Computed values

We ran r2SCAN + spin-orbit coupling on AsBiSe3 (R3m, #160) (remark: The undoped crystal's own electrons and holes change the coefficient by 10 μV/K or more up to 10¹⁹ per cm³ at 600 K and up to 10²⁰ at 900 K, and the second set's often at heavier doping and lower temperature too. Those values, of which some even have their sign reversed, hang on the gap, and on giving electrons and holes the same relaxation time. r2SCAN usually makes a gap too narrow. HSE06 gives these bands a gap of 0.46 eV) and found that its intrinsic carrier conc. (T = 300 K) is 1.5e+16 per cm³, its intrinsic carrier conc. (T = 600 K) is 1.3e+18 per cm³ and its intrinsic carrier conc. (T = 900 K) is 8.6e+18 per cm³. We ran r2SCAN + spin-orbit coupling on CrN2 (P-6m2) (remark: The undoped crystal's own electrons and holes change the coefficient by 10 μV/K or more up to 10¹⁸ per cm³ at 600 K and up to 10¹⁹ at 900 K, and the second set's often at heavier doping and lower temperature too. Those values hang on the gap, and on giving electrons and holes the same relaxation time. r2SCAN usually makes a gap too narrow. HSE06 gives these bands a gap of 0.47 eV) and found that its intrinsic carrier conc. (T = 300 K) is 7.4e+14 per cm³, its intrinsic carrier conc. (T = 600 K) is 5.2e+17 per cm³ and its intrinsic carrier conc. (T = 900 K) is 7e+18 per cm³. We ran r2SCAN + spin-orbit coupling on Ga4HgSb4Te (R3m, #160) (remark: The undoped crystal's own electrons and holes change the coefficient by 10 μV/K or more up to 10¹⁸ per cm³ at 300 K, up to 10¹⁹ at 600 K and up to 10¹⁹ at 900 K, and the second set's often at heavier doping and lower temperature too. Those values, of which some even have their sign reversed, hang on the gap, and on giving electrons and holes the same relaxation time. r2SCAN can close a real gap. HSE06 gives these bands a gap of 0.34 eV) and found that its intrinsic carrier conc. (T = 300 K) is 1.9e+17 per cm³, its intrinsic carrier conc. (T = 600 K) is 1.3e+18 per cm³ and its intrinsic carrier conc. (T = 900 K) is 5.5e+18 per cm³. When Au2CaGeSe4 (I222, #23) is calculated with HSE06 + spin-orbit coupling, the intrinsic carrier conc. (T = 900 K) is 3.4e+15 per cm³. We ran HSE06 + spin-orbit coupling on CuAu-ordered InAlAs2 (P-4m2) and found that its intrinsic carrier conc. (T = 900 K) is 1.8e+15 per cm³. When Ge2Sb2Se5 (P-3m1, #164) is calculated with HSE06 + spin-orbit coupling, the intrinsic carrier conc. (T = 300 K) is 1.3e+15 per cm³, the intrinsic carrier conc. (T = 600 K) is 2.2e+17 per cm³ and the intrinsic carrier conc. (T = 900 K) is 2.3e+18 per cm³. We ran HSE06 + spin-orbit coupling on BaCuLaSe2Te (Cmcm, #63) and found that its intrinsic carrier conc. (T = 900 K) is 3.8e+15 per cm³. When Ag2S2SnTe (Imm2, #44) is calculated with r2SCAN + spin-orbit coupling (remark: The undoped crystal's own electrons and holes change the coefficient by 10 μV/K or more up to 10¹⁹ per cm³ at 600 K and up to 10¹⁹ at 900 K, and the second set's often at heavier doping and lower temperature too. Those values, of which some even have their sign reversed, hang on the gap, and on giving electrons and holes the same relaxation time. r2SCAN usually makes a gap too narrow. HSE06 gives these bands a gap of 0.94 eV), the intrinsic carrier conc. (T = 300 K) is 3.9e+15 per cm³, the intrinsic carrier conc. (T = 600 K) is 4.7e+17 per cm³ and the intrinsic carrier conc. (T = 900 K) is 3.3e+18 per cm³.